Sc<sub>3</sub>Cl<sub>4</sub> (space group P2<sub>1</sub>/m, monoclinic) by DFT (r2SCAN) => conventional cell volume (14 atoms) 351.1 Å³, volume per atom 25.08 Å³
orthorhombic barium metasilicate by DFT (PBEsol) => conventional cell volume 315.9 Å³, number of formula units Z 4